- CoLa (#63): MACE-MPA-0 (machine-learned potential) cell volume 183.6 Å³, number of atoms in the cell 8
- Ba3Cd2Li5 (#127): r2SCAN cell volume 671.0 Å³, number of formula units Z 2, volume per atom 33.55 Å³
- AsBeCdSb3Sn2 (#8): MACE-MPA-0 (machine-learned potential) cell volume (16 atoms) 481.7 Å³, volume per atom 30.11 Å³
- BiLa4Mg4O2Sb3 (#38): HSE06 cell volume 657.6 Å³, number of formula units Z 2
- NiSe4W (#13): LDA cell volume 219.9 Å³, number of atoms in the cell 12
- InLa6Tl3 (#25): PBEsol cell volume 310.8 Å³, number of formula units Z 1
- AgSbO3 (C2/c): PBE cell volume 701.2 Å³, number of formula units Z 8
- I2Li (#8): r²SCAN+D4 cell volume 791.8 Å³, number of atoms in the cell 24